DFT results

| crystal | symmetry | theory | result |
|---|---|---|---|
| NbPt2 | I4/mmm, No. 139 | HSE | volume of the unit cell 96.28 Å³; number of atoms in the cell 6; volume per atom 16.05 Å³ |
| YCuP | I4_1md, No. 109 | MACE-MPA-0 (machine-learned potential) | unit cell volume 213.1 Å³; number of formula units Z 4 |
| Cr3PtN | Pm-3m, No. 221 | GGA-PBE | unit cell volume 58.20 Å³; number of atoms in the cell 5 |
| Ca2Li5Al2 | P4/mmm, No. 123 | r²SCAN | unit cell volume (9 atoms) 208.0 Å³ |